Computed values

- Na2Sb2Th in P-3m1, trigonal: hybrid DFT (HSE06) unit cell volume 157.7 Å³, number of atoms in the cell 5, volume per atom 31.54 Å³
- GdAuTi2O6 in Pmc21: DFT (r2SCAN) unit cell volume (20 atoms) 230.2 Å³, volume per atom 11.51 Å³
- Al3AsP2 in Pmn21, orthorhombic: PET-OMAD-S (machine-learned potential) unit cell volume (12 atoms) 254.8 Å³
- GeN4Sn2 in P21/m, monoclinic: PET-MAD-S 1.6 (machine-learned potential) unit cell volume (Z = 2) 213.6 Å³, volume per atom 15.26 Å³
- Ag3As2O8Sc in C2/m, monoclinic: SevenNet-0 (machine-learned potential) unit cell volume 391.9 Å³, number of formula units Z 2
- BeNaP in P63/mmc, hexagonal: DFT (r2SCAN) unit cell volume 102.0 Å³, number of atoms in the cell 6
- B4Cr in Pnnm, orthorhombic: revTPSS unit cell volume 72.20 Å³, number of atoms in the cell 10
- AgCr2Cu in P4/mmm, tetragonal: DFT (r2SCAN) unit cell volume 58.33 Å³, number of formula units Z 1
- YRhIn in P-62m: DFT (r2SCAN) unit cell volume 190.4 Å³, number of atoms in the cell 9
- AgBiCdF6 in P-6, hexagonal: r²SCAN+rVV10 unit cell volume 115.6 Å³, number of formula units Z 1
- BC2Sc2 in Fmmm, orthorhombic: PET-OMAD-S (machine-learned potential) unit cell volume (Z = 4) 230.3 Å³
- CN2Nb2Ti in I4/mmm, tetragonal: DFT (PBEsol) unit cell volume 124.5 Å³, number of atoms in the cell 12, volume per atom 10.37 Å³
- V3SeF7 in C2/c: r²SCAN+U unit cell volume (44 atoms) 654.7 Å³
- Mg5Pt3 in Cmmm: HISS (remark: doubtful: it relaxed to a cell whose proportions differ from the given one's by over 8%) unit cell volume (Z = 2) 264.5 Å³
- K2Sn2O3 in I213: DFT (r2SCAN) unit cell volume 584.6 Å³, number of formula units Z 4
- RuAgCu2 in P2/m: optB86b-vdW unit cell volume (Z = 1) 54.66 Å³
- HgMg6Te7 in R3m, rhombohedral: PET-OMAD-S (machine-learned potential) unit cell volume (hexagonal axes) 1408 Å³, number of formula units Z 3
- ClMoO4Tm in C2/m, monoclinic: DFT (r2SCAN) unit cell volume (28 atoms) 465.6 Å³
- AlGaIn4P6 in Cm, monoclinic: r²SCAN+D3(BJ) unit cell volume (24 atoms) 564.9 Å³
- MgO: AM05 unit cell volume (8 atoms) 74.84 Å³, volume per atom 9.355 Å³
- Ba2Nb3O12Pb2Zr in I4mm, tetragonal: DFT (PBEsol) unit cell volume 545.2 Å³, number of atoms in the cell 40, volume per atom 13.63 Å³
- NaH in Fm-3m: DFT (r2SCAN) unit cell volume (Z = 4) 110.2 Å³
- Pt2TaV in C2/m, monoclinic: HSEsol unit cell volume 235.9 Å³, number of atoms in the cell 16
- BaPd4B in Pnma: DFT (r2SCAN) unit cell volume (Z = 4) 417.8 Å³, volume per atom 17.41 Å³
- RbTlPdF3Br in Pm: hybrid DFT (HSE06) unit cell volume 167.5 Å³, number of atoms in the cell 7
- Hg2S4SnZn in P-42m, tetragonal: HISS+SOC unit cell volume (8 atoms) 203.2 Å³
- B4C4CaPb in I422, tetragonal: MACE-MPA-0 (machine-learned potential) unit cell volume 239.2 Å³, number of formula units Z 2, volume per atom 11.96 Å³
- Bi2Cu2MgO8Sr2 in I4/mmm, tetragonal: DFT (LDA) unit cell volume 392.8 Å³, number of atoms in the cell 30
- Se2SnZn in P3m1, trigonal: BEEF-vdW unit cell volume 250.3 Å³, number of atoms in the cell 8
- Au5Cs2 in P63/mmc, hexagonal: DFT (r2SCAN) unit cell volume (14 atoms) 408.1 Å³
- Ge2Sn3 in Imm2, orthorhombic: GFN1-xTB (tight binding) unit cell volume 577.5 Å³, number of formula units Z 4
- PdNi7Si8 in Cm: GFN1-xTB (tight binding) (remark: doubtful: it relaxed to a cell whose proportions differ from the given one's by over 8%) unit cell volume 453.8 Å³, number of atoms in the cell 32